Compound & Symmetry & Functional & Result \\
\hline
NbSe2Br2 & P-1, No. 2 & r2SCAN+rVV10 & ρ 5.21 g/cm³; formation energy ΔEcp relative to the most competing phases -16 meV per atom; cohesive energy per atom 3.91 eV per atom \\
Sc3FeGe3 & C2/m & r2SCAN+DMFT at 600 K with a fixed double counting & smaller of the magnetic-ion shares of the valence and conduction band edge states in DMFT, taken as 0 when no gap exists or a wide band sets it 0.00 %; DMFT average long-lived local moment per Fe atom 0.55 μB \\